{"formula": "LaNi2As2", "sg": "I4/mmm", "xc": "HSE06", "unit cell volume [Å³]": 169.1, "number of formula units Z": 2}